DFT (LDA) run on AlInSi2S6 (P312, #149) finished: average electron effective mass = 0.21 m_0
r2SCAN+rVV10 run on LiMg6InTe8 (Imm2), (010) surface finished: surface energy = 0.42 J/m²